DFT results

According to SCAN+rVV10, Mg2MnI4Br2 in No. 12 has a max. atomic spin moment ms of 4.481 Bohr magnetons and a formation energy referenced to the P-31m phases of Mg2MnI6 and Mg2MnBr6 of 8.160 meV atom⁻¹.